Ag (Im-3m), at 7.5 GPa by PBEsol -> density of states N(E) averaged over approximately E_F ± 0.2 eV 0.268 states/eV per atom, average Fermi velocity 14.04 10⁵ m/s
Y4Bi2PTe (P2/m) by r²SCAN+rVV10 -> V_zz at the P nucleus -0.71 ×10²¹ V/m², asymmetry parameter of the electric field gradient at P 0.26, V_zz at the Te nucleus -4.62 ×10²¹ V/m², asymmetry parameter of the electric field gradient at Te 0.29
BaLu2O4 (Cmcm) by r²SCAN -> square root of the per-axis mean-square displacement (MSD) of Ba at 0 K 0.035 angstrom, square root of the per-axis mean-square displacement (MSD) of Lu at 0 K 0.030 angstrom, square root of the per-axis mean-square displacement (MSD) of O at 0 K 0.056 angstrom
Cl6Cu2Sn (R3), freestanding sheet, number of layers: 1 by rVV10 -> cleavage energy E_cl 0.3 J/m2
chalcopyrite As2GeMg by r²SCAN -> average static dielectric constant 12.1, average polar optical phonon energy ħω_po 37 meV, average phonon energy 24 meV
zincite (OZn), Ga–Li complex (Ga_Zn–Li_Zn) by HSE06 (remark: shallow levels aren't counted) -> equilibrium charge state over the whole gap 0 e
O6ScY3 (Ia-3) by DD-r²SCANH with spin-orbit coupling -> E_g^dir − E_g (DD-r2SCANH) 0.00 eV
RbKC2 (Pnma) by PBEsol -> conduction-band effective mass 1.26 mₑ
LaSi2 (P6/mmm) by r²SCAN -> interband contribution to ε_2 at 0.5 eV 35, interband contribution to ε_2 at 0.75 eV 38, interband contribution to ε_2 at 1 eV 43, interband contribution to ε_2 at 1.25 eV 39, interband contribution to ε_2 at 1.5 eV 23, interband contribution to ε_2 at 2 eV 14
GeSe2Sr (Pmc21) by HSE06+SOC -> intrinsic conductivity per unit relaxation time (σ/τ) at T = 600 K 0.00012 ×10¹⁸ per Ω m s, intrinsic conductivity per unit relaxation time (σ/τ) at T = 900 K 0.0078 ×10¹⁸ per Ω m s
N2PtRhSr2 (Pmmm) by r²SCAN -> plasma energy ħω_p 5.02 eV, square root of the mean-square Fermi velocity 7.78 ×10⁵ m/s, ρ_0λ product 15.4 ×10⁻¹⁶ Ω m², smallest principal plasma frequency 1.13 eV, ħω_p (max) 6.11 eV, product of bulk resistivity and mean free path (ρ_0λ) along the optimal axis 10.4 ×10⁻¹⁶ Ω m²
CoInLa3 (P63/mmc) by r²SCAN -> unscreened Drude plasma frequency ħω_p 2.76 eV, minimum unscreened ħω_p over polarizations 2.29 eV, ħω of the lowest plasmon 10.45 eV, plasmonic FOM (−Re ε/Im ε) at 633 nm 0.21, solar absorptivity of the opaque material 40 %, daylight transmittance of a 10 nm film 25 %
Sr2MnMoO6 (P21/c), (10-1) surface, ending in O over O and O, from the bulk band edges by r²SCAN+U -> surface ionization potential 5.1 eV
SrRhBN (P4/nmm) by r²SCAN -> density of electronic states at ε_F 0.28 per eV per atom
BeSiZr (P63/mmc) by r²SCAN -> shear modulus of elasticity 123 GPa, Young's modulus E 288 GPa
orthorhombic nickel monosilicide (001)/orthorhombic molybdenum trioxide (100) junction by r²SCAN+rVV10 (remark: this method failed a lab check: work of separation) -> work of separation W_sep 1.54 J/m2
K2Ti2O5 (C2/m), S substituting for O (next to 1 Ti), 1 in 20 by LDA (remark: doubtful: it includes the strain energy of another functional's geometry) -> substitution energy E_sub 2.9 eV
Zr3Ga2 on AlP(110) by r²SCAN with HSE06 band edges (remark: this method failed its lab check) -> electron injection barrier 0.67 eV, hole injection barrier 1.59 eV
CrSiV6 (Pm-3) by r²SCAN -> V_zz at the V nucleus -4.28 ×10²¹ V/m², asymmetry parameter of the electric field gradient at V 0.86, magnitude of the V quadrupole coupling constant 5.39 MHz, frequency of the uppermost V NQR line 1.06 MHz, V_zz at the Cr nucleus 0.00 ×10²¹ V/m², V_zz at the Si nucleus 0.00 ×10²¹ V/m²
Sr3CaHf4O12 (Pm), Hf vacancy, site 2c at 0.49 0.25 0.97 by r²SCAN with HSE06 band edges -> zero-phonon line for electron capture in charge state 0 3.82 eV, relaxation energy for electron capture in charge state 0 3.29 eV
Ba2Ga6IrPd (R-3m) by r²SCAN -> average interband dielectric loss factor ε″ over the 800–2500 nm band 37
Ba2Ag4AuGa3 (P-4m2) by r²SCAN -> volume 24 Å3/atom
Ge3MoSiV (Cm) by r²SCAN+SOC -> ΔE_f -0.2 eV per atom
Au2CuIn2MgY3 (Amm2) by r²SCAN -> Y 4d partial density of states at the Fermi level per eV per Y atom 0.85, Cu 3d partial density of states at the Fermi level per eV per Cu atom 0.059, Au 5d partial density of states at the Fermi level per eV per Au atom 0.062, In 5s partial density of states at the Fermi level per eV per In atom 0.037, In 5p partial density of states at the Fermi level per eV per In atom 0.47